| formula | space group | functional | remark | Pugh's ductility index (B/G) | longitudinal wave speed cL [km s⁻¹] | transverse sound velocity [km s⁻¹] | mean sound velocity vm [km s⁻¹] | Debye temperature θD [K] | minimum lattice contribution to the thermal conductivity [W/m-K] |
|---|---|---|---|---|---|---|---|---|---|
| monoclinic VCo2Ni8 | C2/m, no. 12 | r²SCAN | metallic, and in good metals electrons carry most of the heat | 2.20 | 6.27 | 3.34 | 3.73 | 504 | 1.5 |
| orthorhombic Mn4GeS8 | F222, no. 22 | r²SCAN | - | 1.33 | 3.84 | 2.35 | 2.60 | 284 | 0.64 |
| tetragonal CaZnSbF | P4/nmm, no. 129 | r²SCAN | - | 2.69 | 4.05 | 2.02 | 2.26 | 249 | 0.61 |
| tetragonal Ba2Zn3Al5 | P-4m2, no. 115 | r²SCAN | metallic, and in good metals electrons carry most of the heat | 1.62 | 4.67 | 2.72 | 3.01 | 317 | 0.70 |
| Sr2Pt3AgAl4 | P-4m2 | r²SCAN | metallic, and in good metals electrons carry most of the heat | 3.87 | 4.02 | 1.76 | 1.99 | 218 | 0.57 |
| trigonal Y3RhAg2 | P-3m1, no. 164 | r²SCAN | metallic, and in good metals electrons carry most of the heat | 2.93 | 4.14 | 2.01 | 2.25 | 238 | 0.57 |
| Cu2Cr3HfSe8 | R-3m | r²SCAN | metallic, and in good metals electrons carry most of the heat | 2.61 | 4.36 | 2.19 | 2.46 | 266 | 0.64 |
| monoclinic La3Zn4Si2 | C2/m, no. 12 | r²SCAN | metallic, and in good metals electrons carry most of the heat | 1.77 | 4.58 | 2.60 | 2.89 | 303 | 0.68 |
| tetragonal Tl2BaP4O12 | I-4, no. 82 | r²SCAN | - | 2.23 | 3.02 | 1.60 | 1.79 | 209 | 0.53 |
| orthorhombic YPtIn2 | Cmcm, no. 63 | r²SCAN | metallic, and in good metals electrons carry most of the heat | 2.32 | 4.04 | 2.12 | 2.37 | 252 | 0.59 |
| AgReO4 | I41/a | r²SCAN | - | 3.74 | 3.03 | 1.35 | 1.52 | 188 | 0.55 |
| rhombohedral Mg4AgZn3 | R-3m, no. 166 | r²SCAN | metallic, and in good metals electrons carry most of the heat | 2.31 | 4.50 | 2.36 | 2.64 | 302 | 0.76 |
| trigonal CsNaFe2I8 | P-3, no. 147 | r²SCAN+U+rVV10 | - | 1.95 | 2.17 | 1.20 | 1.33 | 115 | 0.21 |
| MnFe2Sb2(PO4)6 | R-3 | r²SCAN+U | - | 1.50 | 6.10 | 3.63 | 4.01 | 514 | 1.4 |
| orthorhombic Sc2Ag3Ga2 | Cmmm, no. 65 | r²SCAN | metallic, and in good metals electrons carry most of the heat | 2.31 | 4.36 | 2.29 | 2.56 | 290 | 0.72 |
| hexagonal LaRh6Ge3As | P-6m2, no. 187 | r²SCAN | metallic, and in good metals electrons carry most of the heat | 2.29 | 5.46 | 2.87 | 3.21 | 381 | 0.99 |